DFT results

SrPd2Sn2 (space group #12)
functional: r2SCAN
unscreened intraband plasma energy: 4.72 eV
minimum unscreened ħω_p over polarizations: 4.34 eV
position of the lowest plasmon resonance: 12.07 eV
plasmonic quality factor −ε1/ε2 at 633 nm: 0.36
solar absorptance αs (opaque): 41 %
luminous transmittance T_lum for a 10 nm thin film: 37 %